Calculated properties

r2SCAN+U predicts that Nd4NiMn3O12 [P-1] (remark: 4f levels left out) has a calculated band gap of 0.11 eV.